Calculated properties

Cd3BeS4 in I-42m, Be migration by the interstitial mechanism, charge: 2, path: the easiest | r2SCAN on a learned potential's paths | migration barrier: 1.28 eV